Calculations on NbRu7 in P-6m2 with BEEF-vdW yield a unit cell volume (8 atoms) of 115.3 Å³.

With MACE-MPA-0 (machine-learned potential), we obtain for Fe$_{3}$Pt$_{5}$CoNi in Pm, no. 6 a cell volume of 138.6 Å³ and a number of formula units Z of 1.

With PBE, we obtain for Hf$_{3}$TiC$_{4}$ in P4/mmm, no. 123 a conventional cell volume (8 atoms) of 96.22 Å³ and a volume per atom of 12.03 Å³.

Calculations on AuSb$_{2}$F$_{12}$ in P$\bar{1}$, no. 2 with rev-vdW-DF2 yield a volume of the unit cell (15 atoms) of 220.9 Å³.

Calculations on MoGa in R$\bar{3}$m, no. 166 with PBEsol yield a volume of the conventional unit cell (hexagonal axes) of 90.86 Å³ and a number of formula units Z of 3.

Calculations on FeMgCa3NaSi4O14 in P1, #1 with r2SCAN yield a unit-cell volume of 307.4 Å³, a number of formula units Z of 1 and a volume per atom of 12.81 Å³.

Calculations on Cs2HgGeBr6 in P4/mmm with PBEsol yield a unit cell volume of 667.6 Å³ and a number of formula units Z of 2.

With r2SCAN+SOC, we obtain for In$_{2}$GeS in R$\bar{3}$m, no. 166 a conventional cell volume (hexagonal axes, 12 atoms) of 269.8 Å³.

Calculations on RuNi3Al4 in P4/mmm with vdW-DF-cx yield a volume of the conventional unit cell (Z = 1) of 98.56 Å³.

With PET-OMat-S (machine-learned potential), we obtain for Pb$_{4}$SiIBr$_{3}$ in P$\bar{4}$3m, no. 215 a volume of the conventional unit cell (9 atoms) of 382.4 Å³.

With HSE06, we obtain for Zn3MoN4 in Pmn21 a volume of the conventional unit cell of 195.0 Å³ and a number of atoms in the cell of 16.

Calculations on InGeP in P3m1, no. 156 with HSE06 yield a unit cell volume (6 atoms) of 148.7 Å³ and a volume per atom of 24.78 Å³.

Calculations on Ba$_{2}$Pd$_{3}$SiZn$_{4}$ in C222, no. 21 with HSE12s yield a unit-cell volume (Z = 2) of 429.9 Å³ and a volume per atom of 21.50 Å³.

Calculations on Pd$_{4}$Te in Fdd2, no. 43 with r2SCAN yield a cell volume V (Z = 8) of 662.4 Å³.

Calculations on Li$_{3}$TaO$_{4}$ in I$\bar{4}$3m, no. 217 with HSE06 yield a unit cell volume (Z = 8) of 594.7 Å³.

With r2SCAN+rVV10, we obtain for Ba$_{4}$PtN in C2/m, no. 12 a cell volume V (Z = 2) of 477.1 Å³.

With PBE+U, we obtain for Ni2Ga6B4O17 in Cm a volume of the unit cell (58 atoms) of 718.6 Å³.

Calculations on CdGa4P4Te in R3m with PBEsol yield a conventional cell volume (hexagonal axes, Z = 3) of 670.2 Å³.

Calculations on Ba(BrO$_{3}$)$_{2}$ in Fdd2, no. 43 with r2SCAN yield a unit-cell volume (Z = 8) of 1305 Å³.

With BEEF-vdW, we obtain for Sc$_{2}$C in R$\bar{3}$m, no. 166 a unit cell volume (hexagonal axes, Z = 3) of 159.6 Å³.

With PBE, we obtain for NbVO$_{5}$ in Pmn2$_{1}$, no. 31 a unit-cell volume (14 atoms) of 189.0 Å³.

With WC, we obtain for MnP-type MoAs a conventional cell volume (8 atoms) of 127.9 Å³.

With SevenNet-l3i5 (machine-learned potential), we obtain for ScTaO$_{4}$ in Pc, no. 7 a unit cell volume (Z = 2) of 135.0 Å³.

Calculations on Y$_{3}$TaO$_{7}$ in C222$_{1}$, no. 20 with MACE-MPA-0 (machine-learned potential) yield a unit cell volume (Z = 4) of 602.7 Å³.